Computed values

| crystal | theory | cell volume (Z = 2) [Å³] |
|---|---|---|
| rutile-type VF₂ | RPBE | 80.54 |